CuPt-type In$_{0.5}$Al$_{0.5}$P was studied in PET-OMAD-S (machine-learned potential), where its unit-cell volume (hexagonal axes) equals 273.9 Å³ and its number of atoms in the cell equals 12.
LiCrVTe3 (R-3) was studied in r2SCAN+rVV10, where its cell volume V (hexagonal axes) equals 812.9 Å³ and its number of atoms in the cell equals 36.
monoclinic Cr$_6$HfGe$_5$As (Pm) was studied in r²SCAN, where its unit cell volume (Z = 1) equals 195.1 Å³.
chalcopyrite MgSiN$_2$ was studied in LDA, where its cell volume equals 166.6 Å³ and its number of atoms in the cell equals 16.
Within rVV10, Hf3PtSe8 (P-3m1) is found to have a unit cell volume of 299.6 Å³ and a number of formula units Z of 1.
orthorhombic HfBa$_7$N$_6$ (Pbcn) was studied in r2SCAN+rVV10, where its cell volume V equals 1277 Å³ and its number of atoms in the cell equals 56.
orthorhombic VNbBaO$_6$ (Pmc2$_1$) was studied in r2SCAN+rVV10, where its unit cell volume (18 atoms) equals 233.6 Å³.
Cs2ThI6 (P-3m1) was studied in HSE, where its unit-cell volume equals 460.0 Å³ and its number of formula units Z equals 1.
Within r²SCAN, A15 SnV$_3$ is found to have a volume of the unit cell of 127.0 Å³ and a number of atoms in the cell of 8.
Within r2SCAN+rVV10, monoclinic PbKHS$_2$ (Cm) is found to have a unit-cell volume (Z = 2) of 241.9 Å³.
Within r²SCAN, InSbSe (Pm) is found to have a conventional cell volume of 209.9 Å³, a number of atoms in the cell of 6 and a volume per atom of 34.98 Å³.
α-MoO$_3$ was studied in rev-vdW-DF2, where its volume of the unit cell (Z = 4) equals 204.3 Å³.